Calculated properties

With r2SCAN+rVV10, we obtain for Li2BaI4 [Cccm] a unit cell volume of 1030 Å³, a number of formula units Z of 4 and a volume per atom of 36.80 Å³.
With DFT (PBE), we obtain for Sm2O3 [P-3m1] a unit cell volume of 74.95 Å³, a number of atoms in the cell of 5 and a volume per atom of 14.99 Å³.
With DFT (r2SCAN), we obtain for Cs2AgScF6 [No. 123] a unit cell volume (Z = 1) of 186.3 Å³.
With r2SCAN+rVV10, we obtain for LiSO3F (lithium fluorosulfonate) [No. 148] a unit cell volume (hexagonal axes, Z = 6) of 415.4 Å³.